When Ce3NpO8 in R-3m, No. 166 is calculated with DFT (r2SCAN), the μ0M is 0.22 T.

We ran DFT (r2SCAN) on LaMnOTe2 in C2/m and found that its μ0M is 0.41 T and its P(EF) is 75 %.

We ran DFT (r2SCAN) on V5Fe4Co in P4/mmm, No. 123 and found that its μ0M is 0.061 T and its P(EF) is 4 %.

We ran r2SCAN+U on CrAmO4 in I41/amd and found that its μ0M is 0.97 T and its P(EF) is 100 %.

When In3VO6 in R-3, No. 148 is calculated with DFT (r2SCAN), the μ0M is 0.19 T.

When Hf2V3Cr in R-3m, No. 166 is calculated with DFT (r2SCAN), the μ0M is 0.24 T and the P(EF) is -30 %.

We ran DFT (r2SCAN) on BaCoUS3 in Cmcm, No. 63 and found that its μ0M is 0.084 T.

When MnCu4 in I4/m, No. 87 is calculated with DFT (r2SCAN), the μ0M is 0.78 T and the P(EF) is -6 %.